When CaMg2ZnF8 (Cmmm) is calculated with HSE06 hybrid DFT, the calculated smallest direct gap is 8.41 eV and the calculated E_gap with SO coupling is 8.16 eV.
We ran r²SCAN+rVV10 on monoclinic BiScS2 (C2/c) and found that its ħω_p (intraband, unscreened) is 4.20 eV, its minimum unscreened ħω_p over polarizations is 0.77 eV, its lowest plasmon excitation energy is 7.41 eV, its solar absorptance of an opaque sample is 55 %, its daylight transmittance of a 10 nm film is 37 % and its width of the energy range where the principal components of Re ε differ in sign is 1.17 eV.